First-principles data

Compound & Space group & Method & Remark & Result \\
\hline
C$_{12}$H$_{12}$Cl$_{4}$Cu$_{2}$N$_{6}$ & C2/c & r²SCAN+rVV10 & - & hole mass (at 2° from a) 5.9 m_e; hole mass (at 2° from the normal to the ab plane) 16 m_e; hole mass (along b) 22 m_e \\
RhNi$_{8}$V$_{2}$ & C2/m & r²SCAN & metallic, and in good metals electrons carry most of the heat & bulk over shear modulus 2.17; longitudinal sound speed 6.37 km/s; transverse sound speed 3.41 km/s; mean sound speed 3.80 km/s; Debye temperature 507 K; minimum lattice thermal conductivity 1.5 W/(m K) \\